{"compound": "iron mononitride (FeN)", "space_group": "F-43m, cubic", "method": "hybrid HSE06, quasi-harmonic to first order", "mean linear thermal expansivity αV/3 at room temperature from HSE06 [10⁻⁶/K]": 2.7, "HSE06 mean CLTE, 300 K to 1000 K [10⁻⁶/K]": 4.1, "mode-averaged Gruneisen parameter ⟨γ⟩ from HSE06 at room temperature": 0.54, "thermal pressure coefficient γV at room temperature calculated with HSE06 [MPa/K]": 1.45}